Simulation summary

formula  space group  theory  remark  total magnetic moment per formula unit [μB]
MnFeCo5  P2/m  SOGGA  doubtful; another spin order may be lower  7.78